Simulation summary

r²SCAN with spin–orbit coupling predicts that electrons in PbZrO3 (P21/c) has a highest power factor over relaxation time (300 K) of 14 ×10¹⁰ W/(m K² s), a highest power factor over relaxation time (600 K) of 27 ×10¹⁰ W/(m K² s) and a highest power factor over relaxation time (900 K) of 34 ×10¹⁰ W/(m K² s).

r²SCAN gives Tl3Mn2ScSe6 (C2/m, #12) a states at the Fermi level per eV per atom of its element (Tl 6s) of 0.090, a states at the Fermi level per eV per atom of its element (Tl 6p) of 0.089, a states at the Fermi level per eV per atom of its element (Mn 3d) of 0.44, a states at the Fermi level per eV per atom of its element (Sc 3d) of 0.15 and a states at the Fermi level per eV per atom of its element (Se 4p) of 0.48.

r²SCAN+U predicts that CrB2O4 (C2/c, #15) has a distance to the next valence band of its spin of 0.96 eV.

r²SCAN+D3(BJ) predicts that GaSCl (P3m1, #156) has a calculated band gap of 3.14 eV.

r²SCAN+U predicts that the (0 0 1) surface plane of Ca2CoIrO6 (P2_1/c, #14) (a half layer of Ca2O2 termination above 2 O, CoIr, 2 O, Ca2O2 and 2 O) has an outer atoms move out from slab middle (O) of 0.04 Å and an outer atoms move out from slab middle (Ca) of -0.32 Å.

r²SCAN predicts that the (10-11) surface of FeNb4S8 (P63/mmc) (ending in half a plane of Fe over 2 S, 2 S and 4 Nb) has a moment within spheres of topmost atoms (Fe) of 3.03 μB.

r²SCAN+rVV10 gives CaLa2Te4 (I-42d, #122) a calculated band gap of 1.54 eV.

r²SCAN gives Ca2PtZn2 (C2/m, #12) a permittivity at 633 nm (ε1) of -4.4 and a permittivity at 633 nm (ε2) of 12.

r²SCAN+rVV10 predicts that RbBaYCl6 (P-31c) has an electron density of states mass of 6.3 m_e, an effective density of conduction states at 300 K of 4e+20 per cm³, a distance to the next conduction band of 0.00 eV, a hole mass of 5.0 m_e, a hole density of states mass of 7.0 m_e and an effective density of valence states at 300 K of 4.7e+20 per cm³.

r²SCAN+U gives NiAl4GeO9 (Cc, #9) a shear modulus of 141 GPa and a Young's modulus of 354 GPa.

r²SCAN+rVV10 gives non-crystalline Ge-Te-As (34 at.% Te and 31 at.% As, balance Ge) (remark: a learned potential made the glass; this method failed its lab check; its conductivities tend to be low) a Allen-Feldman thermal conductivity (600 K) of 0.167 W/(m K).

HSE gives a random solid solution of CaxSr1−xSnO3 (x = 0.125) (Pnma, #62) a calculated band gap with spin-orbit coupling of 3.60 eV, a calculated least direct gap of 3.66 eV and a calculated gap bowing of 0.14 eV.